Calculated properties

With DFT-PBE, we obtain for orthorhombic Ca2Pd2Cd in No. 71 (wavelength: 633, thickness: 10) a chroma C* of 7, a share of sunlight that a flat surface absorbs of 39 %, a share of daylight that a film 10 nm thick passes of 42 % and a width of the hyperbolic range of photon energy of 0.00 eV.